Calculated properties

According to r2SCAN, IrRh2Fe (I4/mmm, #139) has a density of states at the Fermi level of 0.55 per eV per atom. According to r2SCAN, CrMoV2 (F-43m, #216) has a density of states at the Fermi level of 0.89 per eV per atom. According to r2SCAN, ZnRh2NiSc4 (R-3m, #166) has a density of states at the Fermi level of 0.56 per eV per atom. At the r2SCAN+rVV10 level, 2H-niobium ditelluride (P6_3/mmc, #194) shows a density of states at the Fermi level of 0.47 per eV per atom. According to r2SCAN, AlZnAg (P3m1, #156) has a density of states at the Fermi level of 0.29 per eV per atom. According to r2SCAN, In7Ag5Sr (Imm2, #44) has a density of states at the Fermi level of 0.29 per eV per atom. At the r2SCAN level, YNiZnGe2 (I-4m2) shows a density of states at the Fermi level of 0.22 per eV per atom. According to r2SCAN, Pt3NiSr2Sb4 (P-4m2, #115) has a density of states at the Fermi level of 0.55 per eV per atom. At the r2SCAN level, Hf6RhAs2 (P-62m) shows a density of states at the Fermi level of 0.52 per eV per atom. According to r2SCAN, ZnPd2 (I4/mmm, #139) has a density of states at the Fermi level of 0.30 per eV per atom. At the r2SCAN level, Rh5Mg (Cm, #8) shows a density of states at the Fermi level of 1.17 per eV per atom. According to r2SCAN+rVV10, Sn6P2Se3S (C2/m) has a density of states at the Fermi level of 0.36 per eV per atom. At the r2SCAN+rVV10 level, Bi2PdCa (P4/nmm, #129) shows a density of states at the Fermi level of 0.43 per eV per atom. According to r2SCAN+rVV10, ZrTe (P4/nmm) has a density of states at the Fermi level of 0.37 per eV per atom. At the r2SCAN+rVV10 level, K2In3Cl8 (C2/m) shows a density of states at the Fermi level of 0.17 per eV per atom. At the r2SCAN level, LaCa3 (R-3m, #166) shows a density of states at the Fermi level of 0.92 per eV per atom. According to r2SCAN, Al3Ni4Hf (P4/mmm, #123) has a density of states at the Fermi level of 0.47 per eV per atom. According to r2SCAN, Ca3Al2Ge2 (C2/m) has a density of states at the Fermi level of 0.31 per eV per atom. According to r2SCAN, Rh3Er2Ge (R-3m, #166) has a density of states at the Fermi level of 0.52 per eV per atom. According to r2SCAN, SnGaZn (F-43m, #216) has a density of states at the Fermi level of 0.36 per eV per atom. At the r2SCAN+rVV10 level, MgYSb (I4/mmm, #139) shows a density of states at the Fermi level of 0.34 per eV per atom. According to r2SCAN, PrV2Al20 (Fd-3m) has a density of states at the Fermi level of 0.36 per eV per atom. At the r2SCAN level, Au5CaBaSi2 (P4/mmm, #123) shows a density of states at the Fermi level of 0.28 per eV per atom. According to r2SCAN, Co6Ca2P5 (I4/mmm, #139) has a density of states at the Fermi level of 0.44 per eV per atom. According to r2SCAN, Mg4Ir2InSn (P-6m2) has a density of states at the Fermi level of 0.58 per eV per atom. According to r2SCAN, AgCo3La3 (P6_3/m, #176) has a density of states at the Fermi level of 0.85 per eV per atom. According to r2SCAN, Al4RuCa (Pmma, #51) has a density of states at the Fermi level of 0.47 per eV per atom. At the r2SCAN level, La21Mn8C12Bi7 (Fm-3m, #225) shows a density of states at the Fermi level of 0.35 per eV per atom. At the r2SCAN level, PdNb4Ta3 (Pmmm, #47) shows a density of states at the Fermi level of 0.89 per eV per atom. According to r2SCAN+rVV10, SnLa3S2 (Immm, #71) has a density of states at the Fermi level of 0.38 per eV per atom. According to r2SCAN, Pu2PaCa3N6 (C2/m, #12) has a density of states at the Fermi level of 0.36 per eV per atom. According to r2SCAN, Cu4SrP3 (P4/mmm, #123) has a density of states at the Fermi level of 0.28 per eV per atom.